- Pd2NiIn4 [R-3m]: PBEsol unit cell volume (hexagonal axes) 416.7 Å³, number of formula units Z 3
- Nb2SnPb3 [Fdd2]: r2SCAN unit cell volume 1146 Å³, number of atoms in the cell 48, volume per atom 23.87 Å³
- KNa2AsS4 [I-42m, tetragonal]: optPBE-vdW unit cell volume (Z = 2) 423.5 Å³
- BaRh3B2 [P6/mmm, hexagonal]: r2SCAN unit cell volume (Z = 1) 84.48 Å³, volume per atom 14.08 Å³